BaSrCoWO$_6$ in R3m, #160; r2SCAN+U; total magnetic moment 0.00 μB/formula unit